When monoclinic Sc$_2$(SeO$_3$)(SeO$_4$)(TeO$_3$) [P2$_1$/c] (element: Se) is calculated with r²SCAN, initial state alone, the average Se 3d5/2 binding energy in the initial-state approximation is 55.56 eV and the span of 3d5/2 core-level energies over all selenium sites without final-state effects is 1.29 eV.